Simulation summary

P4_2/mnm SnO2(100)/R-3m KLaO2(0001) junction; r2SCAN+rVV10 with HSE06 band edges; valence band offset E_v(SnO2) − E_v(KLaO2) -2.88 eV; conduction band offset E_c(SnO2) − E_c(KLaO2) -5.16 eV
P-1 HfZrO4(110) [baddeleyite (110)] on Fdd2 PtF4(010); r2SCAN+rVV10 with HSE06 band edges; valence band offset E_v(HfZrO4) − E_v(PtF4) 0.74 eV; conduction band offset E_c(HfZrO4) − E_c(PtF4) 2.81 eV
R-3m RbTbS2(10-14)/R-3c AlF3(11-20) junction; r2SCAN+rVV10 with HSE06 band edges (remark: 4f levels left out); valence band offset E_v(RbTbS2) − E_v(AlF3) 6.49 eV; conduction band offset E_c(RbTbS2) − E_c(AlF3) -1.14 eV
F-43m GaAs(110)/F-43m ScPdSb(110) junction; r2SCAN+rVV10 with HSE06 band edges; valence band offset E_v(GaAs) − E_v(ScPdSb) -0.777 eV; conduction band offset E_c(GaAs) − E_c(ScPdSb) 0.128 eV